Simulation summary

We ran r2SCAN on RbZr2(PO4)3 in R-3c and found that its convex hull distance ΔE_hull is 0.0 meV/atom, its crystal binding energy relative to isolated atoms is 6.10 eV/atom and its calculated density is 3.42 g/cc. In experiments on it, the density is 3.51 g/cm³ (single crystal, directly measured density). When the (100) SrPdAgSi2 surface in I-4m2 (4.3 Å thick film) is calculated with r2SCAN, the work function φ is 3.30 eV. When C12H32Au2Cl8N2O6 in P-1 is calculated with r2SCAN+rVV10, the EFG V_zz (N) is -2.43 ×10²¹ V/m², the asymmetry parameter η of the N EFG tensor is 0.76, the absolute value of the nuclear quadrupole coupling constant of nitrogen is 1.20 MHz and the highest nuclear quadrupole resonance frequency of nitrogen is 1.13 MHz. When In2Ga3AlAs6 in Pmm2 is calculated with PBEsol, the calculated E_g^dir is 0.157 eV.